r2SCAN meta-GGA predicts that the Mössbauer signal from 119Sn nuclei in K4Sn9 (No. 14) has a mean isomer shift against CaSnO3 or SnO2 of 2.49 mm/s.

r2SCAN meta-GGA predicts that Hf4RhN2 (No. 63) has an electrons per atom (filled shells, Hf 5d) of 2.7, a band centre from the Fermi level (filled shells, Hf 5d) of -2.95 eV, an electrons per atom (filled shells, Rh 4d) of 8.2, a band centre from the Fermi level (filled shells, Rh 4d) of -3.34 eV, an electrons per atom (filled shells, N 2p) of 4.1 and a band centre from the Fermi level (filled shells, N 2p) of -5.26 eV.

r2SCAN+rVV10 shifted to the HSE06 gap gives Sn(OH)Cl (C2/m) a refractive index at long wavelengths of 2.13, an electronic permittivity of 4.53, a refractive index at 589 nm of 2.23, a birefringence at long wavelengths of 0.252, a birefringence at 589 nm of 0.317 and a Abbe number of 15.

r2SCAN meta-GGA gives Ba5LaSi6 (Pnma) an energy above hull of 3 meV/atom, a cohesive energy of 4.09 eV/atom and a density of 4.31 g/cm³.

r2SCAN with spin–orbit coupling predicts that mobile electrons in BaCaAs2 (No. 187) (remark: The undoped crystal's own electrons and holes change the coefficient by 10 μV/K or more up to 10¹⁸ per cm³ at 300 K, up to 10¹⁹ at 600 K and up to 10¹⁹ at 900 K, and the second set's often at heavier doping and lower temperature too. Those values hang on the gap, and on giving electrons and holes the same relaxation time. r2SCAN usually makes a gap too narrow. HSE06 gives these bands a gap of 0.44 eV) has a Seebeck coefficient at 300 K (doping 1e+18 per cm³) of -296 μV/K, a Seebeck coefficient at 300 K (doping 1e+19 per cm³) of -186 μV/K and a Seebeck coefficient at 300 K (doping 1e+20 per cm³) of -61 μV/K.

r2SCAN+rVV10 predicts that Ge3Cl2Br4 (P-3m1) (+2.4% biaxial strain in the (0001) plane) has a lattice constant a of 4.048 Å, a lattice constant c of 18.06 Å, a density of 3.942 g/cm³, a mean distance to the nearest neighbour of 2.771 Å, a shortest distance from Ge to its first shell of neighbours of 2.705 Å and a longest distance from Ge to its first shell of neighbours of 2.826 Å.

r2SCAN+rVV10 predicts that bcc W (100) covered by β-Mo2N (001), fit 4 has a work of separation of 7.02 J/m², a shortest distance across of 2.00 Å and a contact potential of -0.962 eV.

r2SCAN+rVV10 gives hexagonal MnTe (11-20) covered by rock-salt TbTe (100) a shortest distance across of 3.15 Å and an interface dipole of -0.82 eV.

r2SCAN meta-GGA gives Hf2AlSn3 (No. 38) an absorption of a small sphere in water (400 to 700 nm) of 9.7 μm²/μm³ and an absorption of a small sphere in water (700 to 1350 nm) of 4.4 μm²/μm³.

r2SCAN+rVV10 predicts that KLiInBr3 (No. 11) has a quadrupole coupling size (Li) of 0.046 MHz, a highest NQR line (Li) of 0.025 MHz, a field gradient Vzz (In) of -6.72 ×10²¹ V/m², a field gradient's asymmetry (In) of 0.24, a quadrupole coupling size (In) of 125 MHz and a highest NQR line (In) of 20.8 MHz.

HSE06 hybrid DFT predicts that Ta3Se4 (No. 12) has a calculated band gap of 0.00 eV.

r2SCAN+U+rVV10 gives Cs2MnCl2F2 (I4/mmm) an electron effective mass of 0.48 m_e.